Simulation summary

| crystal | symmetry | method | result |
|---|---|---|---|
| Ga₄NPAs₂ | I4̄ | MACE-MPA-0+D3(BJ) (machine-learned potential) | unit cell volume 299.8 Å³; number of atoms in the cell 16 |
| rock-salt CaO | Fm-3m | MACE-MPA-0 (machine-learned potential) | unit cell volume (Z = 4) 112.8 Å³ |
| Sn₂SbAuS₅ | P3m1 | PET-OMAD-S (machine-learned potential) | cell volume 204.2 Å³; number of formula units Z 1 |
| PuNi₂Si₂ | I4/mmm | PBEsol | unit cell volume (10 atoms) 145.4 Å³ |
| Na₄CuAgSb₂ | C2/m | r2SCAN+rVV10 | unit cell volume 396.5 Å³; number of formula units Z 2; volume per atom 24.78 Å³ |
| BaZrGa₆ | P4/mmm | PBEsol | unit-cell volume 161.7 Å³; number of formula units Z 1; volume per atom 20.21 Å³ |
| Tl₂InGaSe₄ | I4̄2m | MACE-MPA-0 (machine-learned potential) | volume of the conventional unit cell 466.5 Å³; number of formula units Z 2 |
| AuNdO₂ | R3̄m | PBEsol | unit-cell volume (hexagonal axes, 12 atoms) 175.6 Å³ |
| In₅As₄Sb | Cm | MACE-MPA-0 (machine-learned potential) | cell volume V 618.8 Å³; number of formula units Z 2 |
| disodium disilicate | Cmme | r2SCAN | volume of the conventional unit cell (36 atoms) 520.2 Å³ |
| LiSc₂O₃ | Immm | r2SCAN | cell volume V 123.1 Å³; number of atoms in the cell 12 |
| Ba₂MgGa₃Al₄ | P4̄m2 | r2SCAN | conventional cell volume 234.7 Å³; number of atoms in the cell 10; volume per atom 23.47 Å³ |